compound  symmetry  system  functional  theoretical band gap [eV]
rhombohedral CsCON  R3c, no. 161  spin-paired calculation  r2SCAN meta-GGA  4.52
orthorhombic lanthanum magnesium aluminum sulfide (LaMgAlS$_{4}$)  Ama2, no. 40  -  r2SCAN meta-GGA  3.03
Si2P2Se  Cc  -  HSE06 hybrid DFT  1.83
half-Heusler NiTiGe  F$\bar{4}$3m, no. 216  external pressure of 3 GPa  DFT-LDA  0.71